MACE-MPA-0 (machine-learned potential) run on Hf4 Ti1 (space group R-3m) finished: energy of formation = 0.16 eV per atom
Boltzmann transport with scattering in proportion to the density of states (r2SCAN's bands fitted to HSE06's, with spin-orbit coupling) run on B6 Sc2 W1 (space group P6/mmm) finished: Seebeck coefficient without doping at 600 K, with scattering in proportion to the density of states = 8 μV/K, Seebeck coefficient with 10²⁰ electrons per cm³ at 600 K, with scattering in proportion to the density of states = 8 μV/K, Seebeck coefficient with 10²⁰ holes per cm³ at 600 K, with scattering in proportion to the density of states = 8 μV/K
r2SCAN run on Mg1 O6 Sr2 Te1 (space group C2/m), (20-1) slab, top layer half a plane of Mg, then SrO2, from the bulk band edges finished: surface ionization energy = 4.63 eV
r2SCAN run on Al1 Ba1 Cu1 Ge2 (space group I-4m2) finished: states at the Fermi level = 0.21 per eV per atom
HSE06 + SOC run on Li2 Nb4 O11 (space group C2/m), electrons finished: Seebeck coefficient at 300 K (doping 1e+18 per cm³) = -609 μV/K, Seebeck coefficient at 300 K (doping 1e+19 per cm³) = -411 μV/K, Seebeck coefficient at 300 K (doping 1e+20 per cm³) = -214 μV/K, Seebeck coefficient at 300 K (doping 1e+21 per cm³) = -48 μV/K
r2SCAN run on La1 Pt4 Zn1 (space group F-43m) finished: volume = 18.4 Å³ per atom
r2SCAN run on B2 Ga1 Hf2 Ru5 (space group P4/mbm) finished: permittivity at 633 nm (ε1) = 10, permittivity at 633 nm (ε2) = 15
r2SCAN run on SrTaF6 (space group R-3m) finished: density = 3.77 g/cm³
r2SCAN run on K2ZrGe2O7 (space group C2/c), self-trapped hole finished: trapping energy = 1.11 eV, level above valence band = 2.66 eV, distortion energy = 1.55 eV, hopping barrier = 0.09 eV
r2SCAN+rVV10 run on Ag2 Se1 Si1 Te2 (space group Cmc21) finished: electron density of states mass = 0.15 m_e, effective density of conduction states at 300 K = 1.5e+18 per cm³, distance to the next conduction band = 0.58 eV, hole mass = 0.68 m_e, hole density of states mass = 1.2 m_e, effective density of valence states at 300 K = 3.3e+19 per cm³
r2SCAN run on Ba2Sc8Pd7Sb8S2 (space group P-4m2) finished: net moment = 0.00 μB per atom
r2SCAN+rVV10 and r2SCAN run on Y2Cl3 (yttrium sesquichloride) (space group C2/m) finished: electron Frohlich coupling = 1.48, electron polaron binding = 40 meV, electron polaron mass = 1.9 m_e, mean longitudinal polar phonon = 26 meV
r2SCAN run on Y2Ni4GeAs3 (space group P-4m2) finished: states at the Fermi level per eV per atom of its element (Y 4d) = 0.39, states at the Fermi level per eV per atom of its element (Ni 3d) = 0.54, states at the Fermi level per eV per atom of its element (Ge 4s) = 0.10, states at the Fermi level per eV per atom of its element (Ge 4p) = 0.24, states at the Fermi level per eV per atom of its element (As 4s) = 0.044, states at the Fermi level per eV per atom of its element (As 4p) = 0.28
LDA run on C16H28N2S2Zn (space group C2) finished: energy of formation = -0.25 eV per atom
HSE06 run on K1 O24 P7 V4 (space group P-1) finished: sizes of the largest moments within atomic spheres (V) = 1.54 μB
r2SCAN run on Lu2In (space group P63/mmc) finished: electrons per atom (filled shells, Lu 5d) = 2.1, band centre from the Fermi level (filled shells, Lu 5d) = -1.92 eV, electrons per atom (filled shells, Lu 4f) = 14, band centre from the Fermi level (filled shells, Lu 4f) = -5.41 eV, electrons per atom (filled shells, In 5s) = 1.1, band centre from the Fermi level (filled shells, In 5s) = -6.10 eV